tetragonal GaMg2AgS4 [I-42m], vacancy on the Ga sublattice by r²SCAN with HSE06 band edges (remark: further charges may be stable) -> (0/1-) CTL above the VBM 1.56 eV, (0/1-) CTL below the CBM 1.70 eV, (2-/3-) CTL above the VBM 2.55 eV, (2-/3-) CTL below the CBM 0.72 eV
monoclinic calcium metavanadate [C2/m], native vanadium interstitial by HSE06 -> (4+/3+) CTL above the VBM 1.29 eV, (4+/3+) CTL below the CBM 3.22 eV, (1+/0) CTL above the VBM 3.12 eV, (1+/0) CTL below the CBM 1.39 eV
2H-molybdenum(IV) selenide, N at the Se position by r²SCAN+rVV10 with HSE06 band edges (remark: The perfect crystal gains by a distortion that a defect or a carrier set off in another calculation, so it is probably unstable at 0 K, and these numbers are for the undistorted form) -> (0/1-) CTL above the VBM 0.39 eV, (0/1-) CTL below the CBM 1.08 eV
bixbyite diindium trioxide, complex of a H interstitial and a vacancy on the In sublattice by PBE0 (remark: the host may rearrange around v_In–H_i(+1)) -> (1+/2-) CTL above the VBM 2.05 eV